{"formula": "VMg3S4", "sg": "P6_3/mmc", "xc": "Boltzmann equation in r²SCAN+rVV10", "share of the lattice thermal conductivity that is tunnelling between modes at 300 K by the Boltzmann equation in r2SCAN [%]": 10.00, "mean width of the phonons, as a share of their frequency, at 300 K by the Boltzmann equation in r2SCAN [%]": 1.10}
{"formula": "PmTiO3Cl", "sg": "C2/m", "xc": "Boltzmann equation in r²SCAN", "share of the lattice thermal conductivity that is tunnelling between modes at 300 K by the Boltzmann equation in r2SCAN [%]": 23.82, "ratio of the best direction's lattice thermal conductivity to the worst's at 300 K by the Boltzmann equation in r2SCAN": 3.23, "lattice thermal conductivity in its worst direction at 300 K by the Boltzmann equation in r2SCAN [W/(m K)]": 0.99, "mean width of the phonons, as a share of their frequency, at 300 K by the Boltzmann equation in r2SCAN [%]": 7.55, "mean lattice thermal conductivity at 300 K by the Boltzmann equation in r2SCAN [W/(m K)]": 1.96, "mean lattice thermal conductivity in r2SCAN at 300 K in grains of 20 nm [W/(m K)]": 1.5}
{"formula": "ZnCu2SiTe3S", "sg": "Cm", "xc": "Boltzmann equation in r²SCAN+rVV10", "share of the lattice thermal conductivity that is tunnelling between modes at 300 K by the Boltzmann equation in r2SCAN [%]": 1.07, "ratio of the lattice thermal conductivity in r2SCAN with dispersion forces at 300 K in the best direction to that in the worst": 1.16, "lattice thermal conductivity in r2SCAN with dispersion forces at 300 K in the worst direction [W/(m K)]": 5.86, "mean width of the phonons, as a share of their frequency, in r2SCAN with dispersion forces at 300 K [%]": 1.6, "mean lattice thermal conductivity at 300 K by the Boltzmann equation in r2SCAN [W/(m K)]": 6.42}
{"formula": "stannite SnBeCu2S4", "xc": "Boltzmann equation in r²SCAN", "share of the lattice thermal conductivity that is tunnelling between modes at 300 K by the Boltzmann equation in r2SCAN [%]": 1.85, "ratio of the best direction's lattice thermal conductivity to the worst's at 300 K by the Boltzmann equation in r2SCAN": 1.07, "lattice thermal conductivity in its worst direction at 300 K by the Boltzmann equation in r2SCAN [W/(m K)]": 6.87, "mean width of the phonons, as a share of their frequency, at 300 K by the Boltzmann equation in r2SCAN [%]": 2.26, "mean lattice thermal conductivity in r2SCAN at 300 K [W/(m K)]": 7.2}
{"formula": "Bi10Se3", "sg": "R-3m", "xc": "Boltzmann equation in r²SCAN+rVV10", "share of the lattice thermal conductivity that is tunnelling between modes at 300 K by the Boltzmann equation in r2SCAN [%]": 12.14, "mean width of the phonons, as a share of their frequency, at 300 K by the Boltzmann equation in r2SCAN [%]": 2.81}
{"formula": "InSCl", "sg": "P21/c", "xc": "Boltzmann equation in r²SCAN+rVV10", "share of the lattice thermal conductivity that is tunnelling between modes at 300 K by the Boltzmann equation in r2SCAN [%]": 15.00, "ratio of the best direction's lattice thermal conductivity to the worst's at 300 K by the Boltzmann equation in r2SCAN": 2.68, "lattice thermal conductivity in its worst direction at 300 K by the Boltzmann equation in r2SCAN [W/(m K)]": 0.64, "mean width of the phonons, as a share of their frequency, at 300 K by the Boltzmann equation in r2SCAN [%]": 6.30, "mean lattice thermal conductivity in r2SCAN with dispersion forces at 300 K [W/(m K)]": 1.14}
{"formula": "Al2Mg3Se6", "sg": "R3", "xc": "Boltzmann equation in r²SCAN+rVV10", "share of the lattice thermal conductivity that is tunnelling between modes at 300 K by the Boltzmann equation in r2SCAN [%]": 2.26, "ratio of the best direction's lattice thermal conductivity to the worst's at 300 K by the Boltzmann equation in r2SCAN": 1.08, "lattice thermal conductivity in r2SCAN with dispersion forces at 300 K in the worst direction [W/(m K)]": 4.32, "mean width of the phonons, as a share of their frequency, at 300 K by the Boltzmann equation in r2SCAN [%]": 1.17, "mean lattice thermal conductivity at 300 K by the Boltzmann equation in r2SCAN [W/(m K)]": 4.43}
{"formula": "Al2Au2SrBa2O5", "sg": "I4/mmm", "xc": "Boltzmann equation in r²SCAN", "share of the lattice thermal conductivity that is tunnelling between modes at 300 K by the Boltzmann equation in r2SCAN [%]": 11.00, "mean width of the phonons, as a share of their frequency, in r2SCAN at 300 K [%]": 4.8, "mean lattice thermal conductivity at 300 K by the Boltzmann equation in r2SCAN [W/(m K)]": 2.40}
{"formula": "chalcopyrite AlCuTe2", "xc": "Boltzmann equation in r²SCAN", "share of the lattice thermal conductivity that is tunnelling between modes at 300 K by the Boltzmann equation in r2SCAN [%]": 1.13, "ratio of the best direction's lattice thermal conductivity to the worst's at 300 K by the Boltzmann equation in r2SCAN": 1.01, "lattice thermal conductivity in its worst direction at 300 K by the Boltzmann equation in r2SCAN [W/(m K)]": 9.76, "mean width of the phonons, as a share of their frequency, at 300 K by the Boltzmann equation in r2SCAN [%]": 1.07, "mean lattice thermal conductivity at 300 K by the Boltzmann equation in r2SCAN [W/(m K)]": 9.85, "lab value": "thermal conductivity 0.032 W/(cm K) (chalcopyrite)"}
{"formula": "Hf3Ca2O8", "sg": "C2/m", "xc": "Boltzmann equation in r²SCAN", "share of the lattice thermal conductivity that is tunnelling between modes at 300 K by the Boltzmann equation in r2SCAN [%]": 4.09, "ratio of the best direction's lattice thermal conductivity to the worst's at 300 K by the Boltzmann equation in r2SCAN": 1.73, "lattice thermal conductivity in its worst direction at 300 K by the Boltzmann equation in r2SCAN [W/(m K)]": 5.20, "mean width of the phonons, as a share of their frequency, in r2SCAN at 300 K [%]": 1.8, "mean lattice thermal conductivity in r2SCAN at 300 K [W/(m K)]": 7.14}
{"formula": "ZnMg4Se5", "sg": "R3m", "xc": "Boltzmann equation in r²SCAN", "share of the lattice thermal conductivity that is tunnelling between modes at 300 K by the Boltzmann equation in r2SCAN [%]": 0.91, "ratio of the best direction's lattice thermal conductivity to the worst's at 300 K by the Boltzmann equation in r2SCAN": 1.42, "lattice thermal conductivity in its worst direction at 300 K by the Boltzmann equation in r2SCAN [W/(m K)]": 10.95, "mean width of the phonons, as a share of their frequency, at 300 K by the Boltzmann equation in r2SCAN [%]": 0.76, "mean lattice thermal conductivity at 300 K by the Boltzmann equation in r2SCAN [W/(m K)]": 14.01}
{"formula": "Ga2SiS", "sg": "I-42d", "xc": "Boltzmann equation in r²SCAN", "share of the lattice thermal conductivity that is tunnelling between modes at 300 K by the Boltzmann equation in r2SCAN [%]": 1.51, "ratio of the best direction's lattice thermal conductivity to the worst's at 300 K by the Boltzmann equation in r2SCAN": 1.04, "lattice thermal conductivity in its worst direction at 300 K by the Boltzmann equation in r2SCAN [W/(m K)]": 12.86, "mean width of the phonons, as a share of their frequency, at 300 K by the Boltzmann equation in r2SCAN [%]": 1.46, "mean lattice thermal conductivity at 300 K by the Boltzmann equation in r2SCAN [W/(m K)]": 13.04, "mean lattice thermal conductivity in r2SCAN at 300 K in grains of 20 nm [W/(m K)]": 2.73}